{"formula": "Mg2SbS2", "sg": "P6_3/mmc", "xc": "DFT-LDA", "unit cell volume (Z = 2) [Å³]": 226.0}
{"formula": "NpP (neptunium phosphide)", "sg": "P6_3/mmc", "xc": "r2SCAN-L", "remark": "doubtful: it relaxed to a cell whose proportions differ from the given one's by over 8%", "volume of the unit cell [Å³]": 100.1, "number of formula units Z": 2}